Q: What does r²SCANh give for Cs2KCr3H12 (Pmna)?
A: The unit-cell volume is 499.7 Å³, the number of formula units Z is 2 and the volume per atom is 13.88 Å³.

Task: estimate the PET-OMat-S (machine-learned potential) result for HgCd7S6Se2 (P3m1).
Answer: unit-cell volume (16 atoms) 434.6 Å³

Q: What does r²SCAN+D4+SOC give for Mg4S2SeTe (Cm)?
A: The unit-cell volume (16 atoms) is 412.8 Å³.

Task: estimate the MS0 result for MgInAlO4 (R3m).
Answer: unit-cell volume (hexagonal axes, 21 atoms) 234.7 Å³

Task: estimate the DFT-LDA result for InMgCa2O (P4/mmm).
Answer: unit-cell volume 97.45 Å³ and number of atoms in the cell 5

Task: estimate the PET-OMat-S+D3(BJ) (machine-learned potential) result for Cd4S3Se (P3m1).
Answer: unit-cell volume (8 atoms) 208.3 Å³

Task: estimate the r²SCAN result for HfV2As (Cmcm).
Answer: unit-cell volume 253.0 Å³ and number of formula units Z 4

Task: estimate the PET-MAD-S 1.6 (machine-learned potential) result for GaAlZr10Sb6 (P-31m).
Answer: unit-cell volume (18 atoms) 383.5 Å³